First-principles data

tetragonal Ru₄CuAl₅ (P4/mmm, no. 123)
functional: r²SCAN
cell volume (Z = 1): 132.3 Å³

Cu3Se2 (P-421m)
functional: PBEsol
cell volume: 168.6 Å³
number of formula units Z: 2

orthorhombic TaNb₅As₂P₄ (Imm2, no. 44)
functional: SevenNet-l3i5 (machine-learned potential)
cell volume (Z = 2): 402.6 Å³

AuCu3 (Pmmm)
functional: PBEsol
cell volume (4 atoms): 51.36 Å³

tetragonal KLiZnGeP₄ (I-4, no. 82)
functional: r²SCAN+rVV10
cell volume: 370.6 Å³
number of atoms in the cell: 16
volume per atom: 23.16 Å³

MnP-type PdSi
functional: PBEsol
cell volume: 116.2 Å³
number of atoms in the cell: 8
volume per atom: 14.53 Å³

Hf8B3Te6 (R-3m)
functional: r²SCAN+rVV10
cell volume (hexagonal axes, 51 atoms): 1063 Å³
volume per atom: 20.85 Å³

trigonal Zn₂₆SnTe₂₇ (P3m1, no. 156)
functional: r²SCAN+rVV10
cell volume (Z = 1): 1540 Å³

monoclinic P₂Se₃ (C2/m, no. 12)
functional: PBE+D3(BJ)
cell volume: 421.0 Å³
number of formula units Z: 4

orthorhombic Li₄C₂P₃N (Amm2, no. 38)
functional: PBEsol
cell volume (20 atoms): 403.8 Å³

monoclinic Zr₂SnS₆ (C2/m, no. 12)
functional: LDA
cell volume (Z = 2): 389.8 Å³
volume per atom: 21.66 Å³

monoclinic Pt₃S₄Te₂ (C2/m, no. 12)
functional: r²SCAN+D3(BJ)
cell volume (18 atoms): 393.9 Å³
volume per atom: 21.88 Å³

monoclinic Cd₂Hg₃Se₂TeS₂ (Pm, no. 6)
functional: r²SCAN
cell volume: 581.7 Å³
number of formula units Z: 2

cubic Ti₂Ni₆B (Fm-3m, no. 225)
functional: BEEF-vdW
cell volume: 416.2 Å³
number of atoms in the cell: 36

orthorhombic Y₂ScRh₃Ni₃In₃ (Imm2, no. 44)
functional: r²SCAN
cell volume (Z = 2): 408.2 Å³

cubic GdLaPt₄ (F-43m, no. 216)
functional: PBEsol
cell volume (24 atoms): 453.4 Å³